First-principles data

r2SCAN predicts that Mn2Ru2RhSn in P-3m1 has a ΔE_f of -0.27 eV per atom.

r2SCAN+rVV10 gives Cs2PdSb2 in No. 63 a mean Bader basin volume V_Bader of Cs of 40.0 Å³, a mean Bader basin volume V_Bader of Pd of 24.2 Å³ and a mean Bader basin volume V_Bader of Sb of 43.9 Å³.

r2SCAN predicts that KC3O5N4H in No. 14 has a modulus of rigidity of 7 GPa and an elastic modulus of 20 GPa.

r2SCAN+rVV10 predicts that Sn5Sb4Se in No. 139 has a mean Bader effective charge Q_B of Sn of 0.47 e, a mean Bader effective charge Q_B of Sb of -0.37 e and a mean Bader effective charge Q_B of Se of -0.88 e.

HSE06 predicts that Ti in an interstitial position in a-Si42.86N57.14 (site-averaged) (remark: this method failed its lab check in oxides; a learned potential made the glass) has an E(3+/2+) - E_VBM of 1.00 eV, an E_CBM - E(3+/2+) of 3.21 eV, an E(2+/+) - E_VBM of 2.18 eV, an E_CBM - E(2+/+) of 2.03 eV, an E(+/0) - E_VBM of 2.32 eV and an E_CBM - E(+/0) of 1.89 eV.

r2SCAN+U gives SrCaCrF7 in Pnma (at 300 K) a κ_ph of 1.4 W/m·K, an isotope-pure lattice thermal conductivity (LTC) of 1.4 W/m·K, a phonon thermal conductivity for a grain size of 100 nm of 1.3 W/m·K, a phonon thermal diffusivity of 0.56 mm²/s, an isochoric heat capacity Cv of 2.47 MJ/(m³ K) and a heat-capacity-weighted relative anharmonic linewidth (% of phonon frequency) of 4.9.

r2SCAN+rVV10 gives C13H15NO3 in No. 9 an E_above_hull of 159 meV/atom, a cohesion energy of 4.89 eV per atom and a calculated density of 1.38 g/cc.

r2SCAN gives BaSrZnN2 in No. 107 a square root of the c-axis mean-square displacement (MSD) of N at 298 K of 0.099 Å and a N RMS displacement ⊥ c at 298 K of 0.125 Å.

PBEsol gives CuAlSe2 in P42/m a ΔE_f of -0.48 eV per atom.

r2SCAN predicts that ordered AuSn0.5Ge0.5 in No. 166 has a mean Bader basin volume V_Bader of Au of 23.9 Å³, a mean Bader basin volume V_Bader of Sn of 20.3 Å³ and a mean Bader basin volume V_Bader of Ge of 16.3 Å³.

r2SCAN gives Sc2Ru3Ga2 in No. 12 a Sc 3d PDOS at E_F (states/eV/Sc atom) of 0.17, a Ru 4d PDOS at E_F (states/eV/Ru atom) of 0.37, a Ga 4s PDOS at E_F (states/eV/Ga atom) of 0.016 and a Ga 4p PDOS at E_F (states/eV/Ga atom) of 0.13.

PBEsol predicts that BaAuO2 in P63/mmc (+2.25% shear strain between [0001] and [11-20]) has a density of states within about 0.2 eV of the Fermi energy of 1.451 states/eV per atom, a total energy per atom referenced to zero strain of 0.230 meV/atom and a shear stress component of 0.144 GPa.

r2SCAN+rVV10 gives the (102) face of chalcopyrite CdSnAs2 a specific surface energy of 0.70 J m⁻².

PBEsol predicts that ordered GeS0.25Se0.5Te0.25 in No. 10 (pressurized to 6 GPa) has a volume of 20.3 Å^3/atom.

r2SCAN predicts that ordered Sc0.25In0.5Ga0.25N in No. 12 has a mean distance between the gallium site and the 6 closest atoms of 2.195 Å.

r2SCAN+U predicts that KCu2SnF8 in No. 2 has a per-atom electron population of the occupied Sn(5p) states of 0.6, an occupied Sn 5p band centre relative to E_F of -7.60 eV, a per-atom electron population of the occupied F(2p) states of 5.7 and an occupied F 2p band centre relative to E_F of -5.81 eV.

r2SCAN gives the (101) face of UPd2Ge2 in No. 139 (outermost layer Pd, subsurface Ge) a work function Φ of 4.73 eV.

r2SCAN predicts that Ba4Zn6F19 in No. 197 has a Ba 5d PDOS at E_F (states/eV/Ba atom) of 0.015, a Zn 3d PDOS at E_F (states/eV/Zn atom) of 0.00 and a F 2p PDOS at E_F (states/eV/F atom) of 0.014.

r2SCAN+rVV10 predicts that TaP (001) (I41md)/ScN (100) (Fm-3m) has a smallest cross-interface atomic separation of 2.09 Å.

r2SCAN gives Ni2ZnSn in Fm-3m an ε_2^inter(0.5 eV) of 1.2, an ε_2^inter(0.75 eV) of 0.63, an ε_2^inter(1 eV) of 1.6, an ε_2^inter(1.25 eV) of 3.7, an ε_2^inter(1.5 eV) of 5.7 and an ε_2^inter(2 eV) of 8.6.

HISS predicts that the (001) face of IrSbAs in No. 14 (5.9-Å-thick slab) has a work function Φ of 4.73 eV.

r2SCAN+rVV10 predicts that CsPmCdSe3 in Cmcm has a mean Bader effective charge Q_B of Cs of 0.81 e, a mean Bader effective charge Q_B of Pm of 1.88 e, a mean Bader effective charge Q_B of Cd of 0.65 e and a mean Bader effective charge Q_B of Se of -1.11 e.

r2SCAN gives InAl2N3 in Cmc21 (at 600 K) a cutoff frequency for 50% of the phonon heat transport of 72 1/cm and a cutoff frequency for 90% of the phonon heat transport of 307 1/cm.

r2SCAN gives VMn4Ga3 in No. 123 a bare Drude plasma energy of 4.18 eV, an unscreened plasma energy (minimum over polarisation directions) of 2.37 eV, a lowest plasmon energy of 15.57 eV, a quasi-static Q_LSPR (−ε_1/ε_2) at 633 nm of 0.04, a fraction of incident sunlight absorbed by an opaque specimen of 44 % and a visible light transmission (VLT) through a 10 nm film of 25 %.

HSE06 gives Pt3Au2 in No. 164 (biaxially strained by +1% in the (11-20) plane) a density of states within about 0.2 eV of the Fermi energy of 0.644 states/eV per atom, a total energy per atom referenced to zero strain of 2.743 meV/atom and a mean in-plane stress σ_∥ (positive = tensile) of 2.919 GPa.

r2SCAN+rVV10 predicts that Ir(111) on SrO(001) (rock salt structure) has an interlayer distance at the interface of 2.47 Å.

r2SCAN+rVV10 predicts that C22H34MnN6O12 in No. 2 has a local magnetic moment on Mn of 4.24 Bohr magnetons.

r2SCAN predicts that a neutral Mg vacancy in trirutile MgTa2O6 (Mg-rich regime) has a formation energy of 9.22 eV.

PET-OMat-S (machine-learned potential) predicts that MnPdNi5 in Imm2 has a ΔE_f of -0.02 eV per atom.

r2SCAN predicts that Nd3Si2O8Cl in No. 15 has a Si–O nearest-neighbor distance of 1.61 Å, a Nd–O nearest-neighbor distance of 2.43 Å and a Nd–Cl nearest-neighbor distance of 2.86 Å.

HSE06 gives a neutral Ru vacancy in RuRh2 in P-3m1 (27-atom cell) a density of states within about 0.4 eV of the Fermi energy of 0.834 states/eV per atom.

PBEsol gives K2SeCl2Br4 in No. 87 an electron effective mass m* of 0.50 m_0.